compound & symmetry & theory & result \\
\hline
TmCo2Si2 & I4/mmm & DFT (PBE) & unit cell volume 145.9 Å³; number of atoms in the cell 10 \\
tetragonal Co3 Pt1 Si4 Zr2 & P$\bar{4}$m2, No. 115 & PET-OMat-S (machine-learned potential) & unit cell volume (10 atoms) 141.7 Å³ \\